Calculated properties

With PET-OMat-S (machine-learned potential), we obtain for cubic Lu₂NiZn [Fm3̄m] a lowest zone-centre optic mode frequency (negative when imaginary) of 71.90 1/cm. With PBEsol, we obtain for Pb2Ge2STe3 [R3m] (+2.4% biaxial strain in the (0001) plane) a lowest zone-centre optic mode frequency (negative when imaginary) of -45.00 1/cm. Calculations on tetragonal Sc₃Zr [P4/mmm] with PBEsol yield a lowest zone-centre optic mode frequency (negative when imaginary) of 102.5 1/cm, a phonon-limited in-plane resistivity ρab at 300 K of 59.15 uOhm cm, a c-axis electron-phonon resistivity at 300 K of 75.57 uOhm cm, a total EPC strength λ of 0.707 and an electron mean free path at 300 K of 2.020 nm. Calculations on hexagonal MgRh₃B [P6₃/mmc] with PBEsol yield a lowest zone-centre optic mode frequency (negative when imaginary) of 65.60 1/cm, a phonon-limited in-plane resistivity ρab at 300 K of 36.16 uOhm cm, a c-axis electron-phonon resistivity at 300 K of 20.51 uOhm cm, a total EPC strength λ of 0.446 and an electron mean free path at 300 K of 3.594 nm. Calculations on tetragonal MgHgSe₂ [P4̄m2] ((001) biaxial strain, ε∥ = +3.6%, ε⊥ = 0) with PET-OMat-S (machine-learned potential) yield a lowest zone-centre optic mode frequency (negative when imaginary) of 42.91 1/cm. Calculations on triclinic C₁₄H₄S₁₂ [P1̄] (pressurized to 6 GPa) with r2SCAN+D3(BJ) yield a lowest zone-centre optic mode frequency (negative when imaginary) of 74.55 1/cm. Calculations on orthorhombic TaSbV₂O₁₀ [Amm2] with PBEsol yield a lowest zone-centre optic mode frequency (negative when imaginary) of 21.23 1/cm, an orientationally averaged electronic relative permittivity εr,∞ of 5.204 and a static refractive index n(0) averaged over directions of 2.281. Calculations on tetragonal PbPtN [P4₂/mmc] with SevenNet-l3i5 (machine-learned potential) yield a lowest zone-centre optic mode frequency (negative when imaginary) of -26.21 1/cm. Calculations on tetragonal Cs₂MoF₅ [P4/mmm] ((001) biaxial strain, ε∥ = +1.5%, ε⊥ = 0) with PBEsol (remark: not the ground state) yield a lowest zone-centre optic mode frequency (negative when imaginary) of 36.08 1/cm. With PET-OMat-S (machine-learned potential), we obtain for trigonal Y₂S₂Te [P3̄m1] a lowest zone-centre optic mode frequency (negative when imaginary) of 78.31 1/cm, a Tr(κL)/3 at 300 K of 2.300 W/m·K, a 300 K lattice thermal conductivity (LTC) transverse to the c axis of 2.207 W/m·K, a phonon thermal conductivity along the c-axis at 300 K of 2.484 W/m·K and a direction-averaged lattice contribution to the thermal conductivity at 300 K with every element isotopically pure of 2.319 W/m·K. Calculations on tetragonal TaRhPtZn [I4̄m2] with PBEsol yield a lowest zone-centre optic mode frequency (negative when imaginary) of 132.0 1/cm. Calculations on Mg2Zn2S3Te [P3m1] with LDA yield a lowest zone-centre optic mode frequency (negative when imaginary) of 36.07 1/cm. Calculations on Zn4SiGeO8 [F-43m] with PET-MAD-S 1.6 (machine-learned potential) yield a lowest zone-centre optic mode frequency (negative when imaginary) of 94.30 1/cm, a Tr(κL)/3 at 300 K of 8.428 W/m·K and a direction-averaged lattice contribution to the thermal conductivity at 300 K with every element isotopically pure of 8.571 W/m·K. Calculations on monoclinic InAl₄Sb₅ [Cm] (using the GaAl₄Sb₅ cell parameters) with r²SCAN yield a lowest zone-centre optic mode frequency (negative when imaginary) of 43.55 1/cm, an orientationally averaged electronic relative permittivity εr,∞ of 10.62 and a static refractive index n(0) averaged over directions of 3.259. With PET-OMAD-S (machine-learned potential), we obtain for TaVN2 [P321] a lowest zone-centre optic mode frequency (negative when imaginary) of 155.1 1/cm. Calculations on cubic CsRb₂Bi [Fm3̄m] with PBEsol+D3(BJ) yield a lowest zone-centre optic mode frequency (negative when imaginary) of 47.12 1/cm.